Calculated properties

compound, symmetry, functional, remark, result
Nb2SiAs, P6_3/mmc, PET-OMAD-S (machine-learned potential), -, unit cell volume 137.5 Å³; number of formula units Z 2; volume per atom 17.19 Å³
Sr2InSbN4, C2/m, PBE, -, unit cell volume 238.7 Å³; number of formula units Z 2; volume per atom 14.92 Å³
lead magnesium sulfide (PbMg2S3), P3m1, LDA, -, unit cell volume 150.2 Å³; number of formula units Z 1
CsKAgSbCl6, F-43m, PBE, -, unit cell volume (40 atoms) 1247 Å³
strontium palladium hydride (Sr2Pd2H), P4/mmm, PBEsol, -, unit cell volume (5 atoms) 99.45 Å³
PbSiGe2, C2/m, HSE06, -, unit cell volume (16 atoms) 415.7 Å³; volume per atom 25.98 Å³
La-In-Ga compound La3In4Ga2, C2/m, r²SCAN, -, unit cell volume 502.0 Å³; number of formula units Z 2; volume per atom 27.89 Å³
NbW3CN3, Amm2, HSE06, -, unit cell volume (16 atoms) 163.9 Å³
Ru-Rh compound RuRh3, Pmmm, BEEF-vdW, -, unit cell volume (Z = 1) 56.69 Å³
In-Au-Bi compound InAu2Bi, Amm2, r²SCAN, -, unit cell volume 193.0 Å³; number of atoms in the cell 8
thallium mercury indium bromide (TlHgInBr6), P312, SOGGA11, doubtful: it relaxed to a cell whose proportions differ from the given one's by over 8%, unit cell volume (9 atoms) 419.1 Å³
YCuTe2, P-3m1, WC, -, unit cell volume 99.21 Å³; number of atoms in the cell 4; volume per atom 24.80 Å³
SrSbBiO6, P312, PBEsol+D4, -, unit cell volume 134.6 Å³; number of formula units Z 1; volume per atom 14.96 Å³
manganese cobalt selenide (MnCoSe2), P-4m2, rVV10, doubtful, unit cell volume 79.01 Å³; number of formula units Z 1
BaMgSn, P4/nmm, r2SCAN+rVV10, -, unit cell volume (6 atoms) 196.3 Å³; volume per atom 32.72 Å³
SnPbSeTe, R3m, LDA, -, "unit cell volume (hexagonal axes, 12 atoms) 344.8 Å³"
hafnium ruthenium antimonide (HfRuSb), F-43m, LDA, -, unit cell volume (12 atoms) 238.9 Å³; volume per atom 19.91 Å³
Mo-Cu compound Mo2Cu, P-3m1, MACE-MPA-0 (machine-learned potential), -, unit cell volume (Z = 4) 179.0 Å³
LiGe3SbTe5, Cm, r²SCAN, -, unit cell volume 564.2 Å³; number of atoms in the cell 20
Li-Zr-Cu compound LiZrCu4, F-43m, PBEsol, -, unit cell volume (24 atoms) 326.3 Å³
coccinite (mercury diiodide), -, r2SCAN+D3(BJ), -, unit cell volume 245.6 Å³; number of atoms in the cell 6
Ti-Pd-In compound TiPdIn, Cmcm, r²SCAN, -, unit cell volume 209.2 Å³; number of formula units Z 4
NiBe (nickel beryllide), Pm-3m, revTPSS, -, unit cell volume (Z = 1) 17.21 Å³
Hf3Se2S3Te, P1, rev-vdW-DF2, -, unit cell volume 225.2 Å³; number of formula units Z 1
TiZrGe2As2, P4mm, WC, -, unit cell volume 104.4 Å³; number of formula units Z 1; volume per atom 17.40 Å³
yttrium carbide (Y5C), R-3m, r²SCAN, -, unit cell volume (hexagonal axes) 2045 Å³; number of formula units Z 12
hafnium titanium vanadium oxide (Hf2TiVO8), P-42m, PBE, -, unit cell volume 126.3 Å³; number of atoms in the cell 12; volume per atom 10.52 Å³
Sr4O2I3Br, Cm, r²SCAN, -, unit cell volume 621.3 Å³; number of atoms in the cell 20
Sr-Pd-Cu-Zn compound SrPdCuZn, R3m, HSE12s, -, "unit cell volume (hexagonal axes, Z = 3) 265.7 Å³"
Co-Pt compound Co7Pt, Fmm2, r²SCAN, -, unit cell volume (Z = 4) 363.8 Å³
cadmium ruthenium oxide (Cd2Ru3O8), C2/m, MACE-MPA-0 (machine-learned potential), -, unit cell volume 328.6 Å³; number of formula units Z 2
Al5PSb4, R3m, PBE, -, unit cell volume (hexagonal axes) 847.7 Å³; number of formula units Z 3; volume per atom 28.26 Å³